DFT results

Compound & Space group & Functional & Result \\
\hline
BaPd$_4$SbAs$_2$ & #123 & r²SCAN & absolute value of the nuclear quadrupole coupling constant of antimony 66.8 MHz; Sb NQR frequency ν$_{NQR}$ (highest line) 20.0 MHz; V$_{zz}$(As) 16.7 ×10²¹ V/m²; arsenic electric field gradient (EFG) asymmetry parameter 0.00; absolute value of the nuclear quadrupole coupling constant of arsenic 125 MHz; As NQR frequency ν$_{NQR}$ (highest line) 62.7 MHz \\
C$_{15}$H$_{10}$BrHgI$_2$N$_3$O & #11 & r2SCAN+rVV10 & absolute value of the nuclear quadrupole coupling constant of bromine 551 MHz; Br NQR frequency ν$_{NQR}$ (highest line) 276 MHz \\
MnNiP$_2$ & #31 & r²SCAN & absolute value of the nuclear quadrupole coupling constant of nickel 5.99 MHz; Ni NQR frequency ν$_{NQR}$ (highest line) 3.03 MHz \\
Ca$_8$Pd$_2$Bi & #12 & r²SCAN & absolute value of the nuclear quadrupole coupling constant of bismuth 322 MHz; Bi NQR frequency ν$_{NQR}$ (highest line) 52.5 MHz \\
BaSrCuO$_3$ & #12 & r2SCAN+U & absolute value of the nuclear quadrupole coupling constant of strontium 8.12 MHz; Sr NQR frequency ν$_{NQR}$ (highest line) 1.34 MHz; V$_{zz}$(Cu) 2.12 ×10²¹ V/m²; copper electric field gradient (EFG) asymmetry parameter 0.70; absolute value of the nuclear quadrupole coupling constant of copper 11.3 MHz; Cu NQR frequency ν$_{NQR}$ (highest line) 6.09 MHz \\
LaZnAlGe$_2$ & #156 & r²SCAN & absolute value of the nuclear quadrupole coupling constant of zinc 7.29 MHz; Zn NQR frequency ν$_{NQR}$ (highest line) 2.19 MHz; V$_{zz}$(Al) -0.74 ×10²¹ V/m²; aluminum electric field gradient (EFG) asymmetry parameter 0.00; absolute value of the nuclear quadrupole coupling constant of aluminum 2.61 MHz; Al NQR frequency ν$_{NQR}$ (highest line) 0.782 MHz \\
Rb$_2$NaGaO$_3$ & #12 & r²SCAN & absolute value of the nuclear quadrupole coupling constant of gallium 35.8 MHz; Ga NQR frequency ν$_{NQR}$ (highest line) 18.1 MHz \\
K$_2$SrBe$_2$Cl$_8$ & #166 & r²SCAN & absolute value of the nuclear quadrupole coupling constant of strontium 46.9 MHz; Sr NQR frequency ν$_{NQR}$ (highest line) 7.81 MHz; V$_{zz}$(Be) -0.074 ×10²¹ V/m²; beryllium electric field gradient (EFG) asymmetry parameter 0.00; absolute value of the nuclear quadrupole coupling constant of beryllium 0.095 MHz; Be NQR frequency ν$_{NQR}$ (highest line) 0.048 MHz \\
Sr$_3$MgIn$_2$ & #65 & r²SCAN & absolute value of the nuclear quadrupole coupling constant of indium 55.5 MHz; In NQR frequency ν$_{NQR}$ (highest line) 9.09 MHz \\
BaBi(CO$_3$)$_2$ & #15 & r²SCAN & absolute value of the nuclear quadrupole coupling constant of bismuth 1325 MHz; Bi NQR frequency ν$_{NQR}$ (highest line) 220 MHz; carbon electric field gradient (EFG) asymmetry parameter 0.29 \\
Hf2Ta2Ru & I4/mmm & r²SCAN & absolute value of the nuclear quadrupole coupling constant of tantalum 1324 MHz; Ta NQR frequency ν$_{NQR}$ (highest line) 284 MHz; V$_{zz}$(Ru) -4.87 ×10²¹ V/m²; ruthenium electric field gradient (EFG) asymmetry parameter 0.00; absolute value of the nuclear quadrupole coupling constant of ruthenium 54.2 MHz; Ru NQR frequency ν$_{NQR}$ (highest line) 16.2 MHz \\
TiPd$_2$Ag & #123 & r²SCAN & absolute value of the nuclear quadrupole coupling constant of palladium 80.5 MHz; Pd NQR frequency ν$_{NQR}$ (highest line) 24.1 MHz; V$_{zz}$(Ag) 6.86 ×10²¹ V/m²; silver electric field gradient (EFG) asymmetry parameter 0.00 \\
MgCuAl & #69 & r²SCAN & absolute value of the nuclear quadrupole coupling constant of copper 18.8 MHz; Cu NQR frequency ν$_{NQR}$ (highest line) 9.90 MHz; V$_{zz}$(Al) -2.06 ×10²¹ V/m²; aluminum electric field gradient (EFG) asymmetry parameter 0.52; absolute value of the nuclear quadrupole coupling constant of aluminum 7.32 MHz; Al NQR frequency ν$_{NQR}$ (highest line) 2.09 MHz \\
Cs2La2ZrSe6 & C2/m & r2SCAN+rVV10 & absolute value of the nuclear quadrupole coupling constant of lanthanum 24.4 MHz; La NQR frequency ν$_{NQR}$ (highest line) 5.23 MHz; V$_{zz}$(Zr) 0.64 ×10²¹ V/m²; zirconium electric field gradient (EFG) asymmetry parameter 0.83; absolute value of the nuclear quadrupole coupling constant of zirconium 2.73 MHz; Zr NQR frequency ν$_{NQR}$ (highest line) 0.742 MHz \\
C$_{12}$H$_{24}$Ba$_2$Cl$_2$N$_4$NiO$_{18}$ & #2 & r2SCAN+U+rVV10 & absolute value of the nuclear quadrupole coupling constant of nickel 15.4 MHz; Ni NQR frequency ν$_{NQR}$ (highest line) 8.82 MHz; V$_{zz}$(Cl) -4.02 ×10²¹ V/m²; chlorine electric field gradient (EFG) asymmetry parameter 0.48; absolute value of the nuclear quadrupole coupling constant of chlorine 7.94 MHz; Cl NQR frequency ν$_{NQR}$ (highest line) 4.12 MHz \\
MgZr5Al3 & P63/mcm & r²SCAN & absolute value of the nuclear quadrupole coupling constant of aluminum 4.58 MHz; Al NQR frequency ν$_{NQR}$ (highest line) 1.33 MHz \\
C4H6N2OS & P212121 & r2SCAN+rVV10 & absolute value of the nuclear quadrupole coupling constant of sulfur 33.2 MHz; S NQR frequency ν$_{NQR}$ (highest line) 16.8 MHz \\
Ni$_2$Pt$_6$Ge & #12 & r²SCAN & absolute value of the nuclear quadrupole coupling constant of germanium 38.9 MHz; Ge NQR frequency ν$_{NQR}$ (highest line) 6.14 MHz \\
PbCd$_2$Ni$_6$Te$_3$O$_{18}$ & #176 & r2SCAN+U & absolute value of the nuclear quadrupole coupling constant of nickel 8.91 MHz; Ni NQR frequency ν$_{NQR}$ (highest line) 4.53 MHz; V$_{zz}$(Te) 1.80 ×10²¹ V/m²; tellurium electric field gradient (EFG) asymmetry parameter 0.71 \\
Rb$_2$KCuF$_6$ & #87 & r²SCAN & absolute value of the nuclear quadrupole coupling constant of potassium 0.096 MHz; K NQR frequency ν$_{NQR}$ (highest line) 0.048 MHz; V$_{zz}$(Cu) 0.084 ×10²¹ V/m²; copper electric field gradient (EFG) asymmetry parameter 0.01; absolute value of the nuclear quadrupole coupling constant of copper 0.448 MHz; Cu NQR frequency ν$_{NQR}$ (highest line) 0.224 MHz \\
TaMnPd14 & P4/mmm & r²SCAN & absolute value of the nuclear quadrupole coupling constant of manganese 1.30 MHz; Mn NQR frequency ν$_{NQR}$ (highest line) 0.391 MHz \\
CrB-type nickel monoboride & - & r²SCAN & absolute value of the nuclear quadrupole coupling constant of boron 0.510 MHz; B NQR frequency ν$_{NQR}$ (highest line) 0.272 MHz \\
SrAu$_2$Ge & #63 & r²SCAN & absolute value of the nuclear quadrupole coupling constant of germanium 27.7 MHz; Ge NQR frequency ν$_{NQR}$ (highest line) 4.45 MHz \\
GdCuOTe & #129 & r²SCAN & absolute value of the nuclear quadrupole coupling constant of copper 3.43 MHz; Cu NQR frequency ν$_{NQR}$ (highest line) 1.71 MHz; V$_{zz}$(O) 0.34 ×10²¹ V/m²; oxygen electric field gradient (EFG) asymmetry parameter 0.00; absolute value of the nuclear quadrupole coupling constant of oxygen 0.208 MHz; O NQR frequency ν$_{NQR}$ (highest line) 0.062 MHz \\
BaPt$_2$Al & #166 & r²SCAN & absolute value of the nuclear quadrupole coupling constant of aluminum 12.1 MHz; Al NQR frequency ν$_{NQR}$ (highest line) 3.64 MHz \\
Pd$_2$HfGa & #194 & r²SCAN & absolute value of the nuclear quadrupole coupling constant of hafnium 1225 MHz; Hf NQR frequency ν$_{NQR}$ (highest line) 263 MHz; V$_{zz}$(Ga) 11.6 ×10²¹ V/m²; gallium electric field gradient (EFG) asymmetry parameter 0.00; absolute value of the nuclear quadrupole coupling constant of gallium 48.0 MHz; Ga NQR frequency ν$_{NQR}$ (highest line) 24.0 MHz \\
CeCdPa$_2$O$_8$ & #119 & r²SCAN & absolute value of the nuclear quadrupole coupling constant of oxygen 0.150 MHz; O NQR frequency ν$_{NQR}$ (highest line) 0.044 MHz \\
YPdZnGa$_2$ & #119 & r²SCAN & absolute value of the nuclear quadrupole coupling constant of gallium 9.43 MHz; Ga NQR frequency ν$_{NQR}$ (highest line) 5.20 MHz \\
VMoO$_5$ (vanadyl molybdate) & #85 & r2SCAN+U+rVV10 & absolute value of the nuclear quadrupole coupling constant of molybdenum 1.93 MHz; Mo NQR frequency ν$_{NQR}$ (highest line) 0.579 MHz \\
HfMnGa & #194 & r²SCAN & absolute value of the nuclear quadrupole coupling constant of manganese 55.9 MHz; Mn NQR frequency ν$_{NQR}$ (highest line) 16.8 MHz; V$_{zz}$(Ga) 7.38 ×10²¹ V/m²; gallium electric field gradient (EFG) asymmetry parameter 0.11; absolute value of the nuclear quadrupole coupling constant of gallium 30.5 MHz; Ga NQR frequency ν$_{NQR}$ (highest line) 15.3 MHz \\
Bi$_3$Ga$_5$O$_{12}$ & #230 & r²SCAN & absolute value of the nuclear quadrupole coupling constant of oxygen 3.21 MHz; O NQR frequency ν$_{NQR}$ (highest line) 0.928 MHz \\
InGaF6 & P-31c & r²SCAN & absolute value of the nuclear quadrupole coupling constant of gallium 2.73 MHz; Ga NQR frequency ν$_{NQR}$ (highest line) 1.36 MHz; V$_{zz}$(F) 13.0 ×10²¹ V/m²; fluorine electric field gradient (EFG) asymmetry parameter 0.30 \\